First-principles data

r2SCAN+rVV10 gives Hg(OH)F (P212121) a total magnetic moment per atom of 0.0 μ_B/atom.
r2SCAN+rVV10 gives MoTe2O7 (P-1) a ρ_calc of 5.54 g/cm³, an energy above the lowest-energy combination of other phases of 15 meV atom⁻¹ and a cohesive energy of the solid of 4.59 eV per atom.
r2SCAN gives Au2AgRhSc4 (R-3m, #166) a density of states at the Fermi level with spin-orbit coupling of 0.70 per eV per atom.
r2SCAN gives Au4Cu2Ca3 (C2/m, #12) a ⟨q_Bader⟩(Ca) of 1.44 e, a ⟨q_Bader⟩(Cu) of -0.12 e and a ⟨q_Bader⟩(Au) of -1.02 e.
r2SCAN gives Al2Zr5C3 (R-3m, #166) an aluminum electric field gradient (Vzz) of -5.31 ×10²¹ V/m², an EFG asymmetry parameter η at the Al site of 0.00, a modulus of the aluminum nuclear quadrupole coupling e²Qq/h of 18.8 MHz and a highest NQR transition frequency for Al of 5.65 MHz.
r2SCAN+U gives V3Fe7Ca6O24 (I-43d, #220) a ρ_calc of 4.01 g/cm³ and an energy above the lowest-energy combination of other phases of -20 meV atom⁻¹. Experiment gives Ca3Fe2(Fe1.5V1.5)O12 (alloy, garnet, Ia-3d) a density of 4.005 g/cm³ (ceramic, X-ray density).
r2SCAN with spin–orbit coupling predicts that electrons in BaLaAuTe2S (Cmcm) (remark: The undoped crystal's own electrons and holes change the coefficient by 10 μV/K or more up to 10¹⁸ per cm³ at 900 K, and the second set's often at heavier doping and lower temperature too. Those values hang on the gap, and on giving electrons and holes the same relaxation time. r2SCAN usually makes a gap too narrow) has a maximum PF/τ at 300 K of 5.5 ×10¹⁰ W/(m K² s), a maximum PF/τ at 600 K of 17 ×10¹⁰ W/(m K² s) and a maximum PF/τ at 900 K of 30 ×10¹⁰ W/(m K² s).
r2SCAN gives neptunium-237 Mössbauer spectra of TcNpBaO6 (P312, #149) a Np IS vs. NpAl2 of -55 mm/s.
PBEsol gives Ag2Ga2Te3S (C2) a polycrystalline longitudinal elastic wave velocity vl of 3.631 km/s, a polycrystalline shear wave velocity of 1.776 km/s and a Debye temperature (elastic) of 197.2 K.
PBEsol predicts that VCoSi (F-43m) has a theoretical E_gap of 0.5 eV.
HSE06 with spin–orbit coupling gives the GaSb0.4375As0.5625/In0.625Al0.1875Ga0.1875As interface, (001) orientation, at the in-plane lattice constant of InP a conduction band step from GaSb0.4375As0.5625 to In0.625Al0.1875Ga0.1875As of -0.279 eV, a valence band step from In0.625Al0.1875Ga0.1875As to GaSb0.4375As0.5625 of 0.445 eV, a theoretical band gap Eg of GaSb0.4375As0.5625 of 0.690 eV and a theoretical band gap Eg of In0.625Al0.1875Ga0.1875As of 0.856 eV.
r2SCAN+rVV10 predicts that PON3F2 (P-1, #2) has a dNN(N–N) of 1.12 Å, a nearest-neighbour P–O distance of 1.45 Å and a nearest-neighbour P–F distance of 1.53 Å.